DFT results

1. BiNaSe$_{2}$ (space group P4/mmm, tetragonal): MACE-MPA-0 (machine-learned potential) cell volume (Z = 1) 106.0 Å³
2. HfSc$_{3}$C$_{2}$S$_{2}$ (space group P3m1, trigonal): PET-OMat-S (machine-learned potential) cell volume 122.1 Å³, number of atoms in the cell 8
3. Cs2Pb2O3 (space group I213): r²SCAN cell volume (Z = 4) 759.8 Å³
4. RbBrF (space group I4/mmm, tetragonal): LDA cell volume (Z = 4) 294.8 Å³, volume per atom 24.57 Å³
5. VMnBa$_{2}$O$_{6}$ (space group Pmm2, orthorhombic): PBEsol cell volume (10 atoms) 120.8 Å³, volume per atom 12.08 Å³
6. Pb3Sn2Se4Te (space group R3m): PET-MAD-S 1.6 (machine-learned potential) cell volume (hexagonal axes) 894.8 Å³, number of formula units Z 3
7. InGaAlP3 (space group Imm2): PBE cell volume (Z = 2) 271.7 Å³
8. IrLiS$_{2}$ (space group P$\bar{3}$m1, trigonal): HISS cell volume (Z = 1) 62.83 Å³
9. Mn$_{2}$CuAgSb$_{2}$ (space group P$\bar{4}$m2, tetragonal): PBEsol cell volume 105.6 Å³, number of formula units Z 1
10. Pd$_{5}$Hf (space group Cmmm, orthorhombic): r²SCAN cell volume (Z = 2) 186.7 Å³, volume per atom 15.56 Å³
11. In$_{3}$P$_{2}$As (space group P3m1, trigonal): r²SCAN cell volume 159.8 Å³, number of atoms in the cell 6
12. GaBe$_{2}$CuTe$_{4}$ (space group I$\bar{4}$2m, tetragonal): HSE06 cell volume 398.2 Å³, number of atoms in the cell 16
13. V2Mo5 (space group C2/m): MACE-MPA-0 (machine-learned potential) cell volume (14 atoms) 211.6 Å³
14. PtNiPdFe (space group P4/mmm, tetragonal): PBEsol cell volume (8 atoms) 104.4 Å³, volume per atom 13.05 Å³
15. silver selenide (space group Cmcm, orthorhombic): MS-PBEl cell volume 288.7 Å³, number of formula units Z 4
16. rocksalt barium selenide (space group Fm$\bar{3}$m, cubic): PBE cell volume 296.9 Å³, number of atoms in the cell 8